Q: What does r2SCAN+rVV10 give for PbNa₂GeTeSe₃ (Cm)?
A: The enthalpy of formation is -0.76 eV/atom.

Q: What does rVV10 give for wurtzite BeO (P6₃mc)?
A: The enthalpy of formation is -2.92 eV/atom.
Experimentally, BeO (P63mc) has a formation enthalpy of -609.4 kJ/mol, or -3.158 eV/atom (bromellite, 298.15 K).

Task: estimate the DFT (r2SCAN) result for rock-salt YN (Fm3̄m).
Answer: enthalpy of formation -1.96 eV/atom
When it is measured, the formation enthalpy is -1.55 eV/atom (fcc, 298 K).

Task: estimate the r2SCAN+U+rVV10 result for VOHCl (R3m).
Answer: enthalpy of formation -1.57 eV/atom